K2H2SeS [P1] by PBEsol => unit cell volume 391.0 Å³, number of atoms in the cell 12
WTe2 [R3m] by r2SCAN+rVV10 => unit cell volume (hexagonal axes, Z = 3) 233.5 Å³
Ru<sub>2</sub>CoNiAl<sub>4</sub> [P4mm] by PBEsol => volume of the conventional unit cell (Z = 1) 99.20 Å³
CoFe [C2/m] by MEAM (force field) => unit cell volume (Z = 4) 92.06 Å³